At the DFT-r2SCAN level, orthorhombic Mg₂Ir₂Ga (space group #71) shows a bulk modulus of 128 GPa.
At the GFN1-xTB (tight binding) level, tetragonal Al₄P₃Bi (space group #121) shows a bulk modulus of 57 GPa.